First-principles data

- Rb3NaB2O6 (#164): r2SCAN meta-GGA electron mass (in the ab plane) 9.1 m_e
- C10H6O6 (#15): r2SCAN+rVV10 electron mass (at 13° from [10−1]) 3.5 m_e, electron mass (at 22° from the normal to the ab plane) 7.4 m_e, electron mass (along b) 8.1 m_e
- EuSbF8 (#11): r2SCAN meta-GGA electron mass (along b) 22 m_e
- C5H5AgN2O4 (C2/c): r2SCAN+rVV10 electron mass (along b) 7.0 m_e, electron mass (at 9° from [10−1]) 10 m_e, electron mass (at 16° from [101]) 14 m_e
- VSc2Te4 (#8): r2SCAN+rVV10 electron mass (along b) 0.30 m_e, electron mass (at 6° from the normal to the ab plane) 6.2 m_e, electron mass (at 6° from a) 7.9 m_e
- MnS2 (#31): r2SCAN+rVV10 electron mass (along a) 0.54 m_e, electron mass (along b) 2.7 m_e, electron mass (along c) 5.8 m_e
- AuCa2P (#166): r2SCAN+rVV10 electron mass (in the ab plane) 0.28 m_e, electron mass (along c) 0.19 m_e
- NaCsSeCl6 (#149): r2SCAN+rVV10 electron mass (in the ab plane) 9.2 m_e, electron mass (along c) 3.6 m_e
- NH4CsF2 (Pnma): r2SCAN meta-GGA electron mass (along a) 0.48 m_e, electron mass (along c) 0.52 m_e, electron mass (along b) 0.58 m_e
- Ba2SeS (R3m): r2SCAN+rVV10 electron mass (in the ab plane) 0.56 m_e, electron mass (along c) 0.59 m_e
- nalipoite (Li2NaPO4): r2SCAN meta-GGA electron mass (along b) 0.55 m_e, electron mass (along c) 0.59 m_e, electron mass (along a) 0.60 m_e
- NpBi2Rb3S6 (#12): r2SCAN+rVV10 electron mass (at 2° from a) 0.55 m_e, electron mass (along b) 0.60 m_e, electron mass (at 2° from the normal to the ab plane) 9.7 m_e